Computed values

* Mo2ReS5Te in Cm, sheet, 2 layers: r2SCAN+D3(BJ) cleaving energy 0.47 J/m²
* TaMo3ReS10 in Cm, sheet, 2 layers: PET-MAD-S 1.6+D3(BJ) (machine-learned potential) cleaving energy 0.53 J/m²
* monoclinic ordered Hf0.4Zr0.6Se1.4Te0.6 in Cm, 2D slab, 1L: r2SCAN+D3(BJ) cleaving energy 0.33 J/m²